Simulation summary

Q: What does r2SCAN give for SrNb10SiO19 (P63, No. 173)?
A: The field gradient Vzz (Sr) is 0.82 ×10²¹ V/m², the field gradient's asymmetry (Sr) is 0.01, the quadrupole coupling size (Sr) is 6.08 MHz, the highest NQR line (Sr) is 1.01 MHz, the field gradient Vzz (Si) is 2.20 ×10²¹ V/m² and the field gradient's asymmetry (Si) is 0.00.

Q: What does r2SCAN+U give for Ag2PbNpI8 (P-1, No. 2)?
A: The electrons per atom (filled shells, Ag 4d) is 9.9, the band centre from the valence band top (filled shells, Ag 4d) is -2.72 eV, the electrons per atom (filled shells, Pb 6s) is 2.0, the band centre from the valence band top (filled shells, Pb 6s) is -7.23 eV, the electrons per atom (filled shells, Pb 6p) is 1.5 and the electrons per atom (filled shells, Np 6d) is 2.3.